Computed values

| Formula | Space group | Theory | Result |
|---|---|---|---|
| Sc₅AlN₆ | Pmmm, orthorhombic | DFT-r2SCAN | conventional cell volume 131.8 Å³; number of formula units Z 1; volume per atom 10.98 Å³ |
| Zn3SiAs4 | Pmn21 | DFT-r2SCAN | conventional cell volume (16 atoms) 347.5 Å³; volume per atom 21.72 Å³ |